When In3Mg (I4/mmm) is calculated with DFT-r2SCAN (remark: metallic, and in good metals electrons carry most of the heat), the bulk over shear modulus is 4.37, the longitudinal sound speed is 3.04 km/s, the transverse sound speed is 1.27 km/s, the mean sound speed is 1.44 km/s, the Debye temperature is 148 K and the minimum lattice thermal conductivity is 0.37 W/(m K).
When Al2PtIrMn2Ti2 (P-4m2) is calculated with r²SCAN + spin-orbit coupling, the orbital moments (spins along c, Ir) is 0.001 μB.